Computed values

1. Cr5B3 (I4/mcm): HSEsol conventional cell volume (Z = 4) 289.9 Å³, volume per atom 9.060 Å³
2. MgGeP2 (I-42d): GGA-PBE unit cell volume 361.9 Å³, number of formula units Z 4, volume per atom 22.62 Å³
3. TiZrSr2O6 (I4/m, tetragonal): BLYP unit cell volume 270.5 Å³, number of atoms in the cell 20
4. BiY2TlO7 (C222_1, orthorhombic): r2SCAN meta-GGA volume of the conventional unit cell 619.1 Å³, number of formula units Z 4
5. Al3Au5 (Cm, monoclinic): r2SCAN meta-GGA unit cell volume (32 atoms) 563.5 Å³
6. FeAl (iron monoaluminide) (Pm-3m, cubic): EAM (force field) unit cell volume (Z = 1) 26.91 Å³, volume per atom 13.45 Å³
7. TiCu2Se3 (Cm, monoclinic): GGA-PBEsol (remark: doubtful: it relaxed to a cell whose proportions differ from the given one's by over 8%) cell volume V 255.0 Å³, number of atoms in the cell 12
8. TiCu2Ga (Fm-3m): DFT-LDA cell volume V (Z = 4) 202.3 Å³
9. VScAsSe2 (P2/m, monoclinic): r2SCAN+rVV10 volume of the conventional unit cell (Z = 16) 1671 Å³
10. TiAt2 (P-3m1): r2SCAN+rVV10 conventional cell volume 108.4 Å³, number of formula units Z 1
11. SnGaIr2Sr2 (P4mm, tetragonal): GGA-PBEsol unit-cell volume 144.3 Å³, number of formula units Z 1
12. Ag2MoWTa4 (Amm2, orthorhombic): PET-OMAD-S (machine-learned potential) cell volume 269.9 Å³, number of formula units Z 2